Ba2Nb2O7 [#36], native barium interstitial (Ba_i) | r2SCAN with HSE06 band edges | (+2/+1) defect level above the top of the valence band 3.84 eV
YCuSe2 [#12], native yttrium interstitial (Y_i) | r2SCAN with HSE06 band edges (remark: further charges may be stable) | (+3/+2) defect level above the top of the valence band 0.82 eV | (+3/+2) defect level below the bottom of the conduction band 1.15 eV | (+2/+1) defect level above the top of the valence band 1.37 eV | (+2/+1) defect level below the bottom of the conduction band 0.60 eV
garnet-type Ca3In2Si3O12, tin substituting for indium (SnIn) | DD-RSH-CAM | (+1/-1) defect level above the top of the valence band 6.23 eV | (+1/-1) defect level below the bottom of the conduction band 1.29 eV
BaCuScS3 [#63], magnesium substituting for scandium (MgSc) | hybrid DFT (HSE06) | acceptor ionization energy (0/-1) 0.03 eV | (0/-1) defect level below the bottom of the conduction band 1.74 eV
wurtzite aluminum nitride [#186], silicon substituting for aluminum paired with calcium substituting for aluminum (SiAl–CaAl) | DFT (r2SCAN) | (+2/+1) defect level above the top of the valence band -0.39 eV | (+1/0) defect level above the top of the valence band 0.25 eV
Ba4Hf3O10 [#139], nitrogen substituting for oxygen (NO), 4c site (0, 0.5, 0) | hybrid DFT (HSE06) | (+1/0) defect level above the top of the valence band 1.45 eV | donor ionization energy (+1/0) 3.74 eV | acceptor ionization energy (0/-1) 2.03 eV | (0/-1) defect level below the bottom of the conduction band 3.16 eV
LiGeBO4 [#82], vacancy on the boron sublattice (VB) | hybrid DFT (HSE06) (remark: further charges may be stable) | (+3/+1) defect level above the top of the valence band 0.40 eV | (+3/+1) defect level below the bottom of the conduction band 6.38 eV | (+1/0) defect level above the top of the valence band 2.65 eV | donor ionization energy (+1/0) 4.14 eV | acceptor ionization energy (0/-1) 2.79 eV | (0/-1) defect level below the bottom of the conduction band 3.99 eV
ZnBeTe2 [#31], hydrogen at an interstitial site (H_i) | DD-RSH-CAM | (+1/-1) defect level above the top of the valence band 0.60 eV | (+1/-1) defect level below the bottom of the conduction band 2.27 eV
HgTe (mercury telluride) [#154], promethium substituting for mercury (PmHg) | hybrid DFT (HSE06) (remark: 4f levels left out) | (+1/0) defect level above the top of the valence band 0.95 eV | donor ionization energy (+1/0) 0.00 eV
antipolar orthorhombic zirconia, aluminum substituting for zirconium (AlZr) | hybrid DFT (HSE06) | (+2/+1) defect level above the top of the valence band 0.96 eV | (+2/+1) defect level below the bottom of the conduction band 4.42 eV | (+1/-1) defect level above the top of the valence band 1.56 eV | (+1/-1) defect level below the bottom of the conduction band 3.82 eV
amorphous InGaZnO4, Sb on In's site, mean over sites | hybrid DFT (HSE06) (remark: this method failed its lab check; a learned potential made the glass; often metastable) | (+2/+1) defect level above the top of the valence band 2.66 eV | (+2/+1) defect level below the bottom of the conduction band 0.03 eV
zircon (ZrSiO4), hydrogen at an interstitial site paired with a vacancy on the silicon sublattice (H_i–V_Si) | hybrid DFT (HSE06) (remark: the host may rearrange around v_Si–H_i(+1); the host may rearrange around v_Si–H_i(0)) | (+1/0) defect level above the top of the valence band 1.99 eV | donor ionization energy (+1/0) 4.46 eV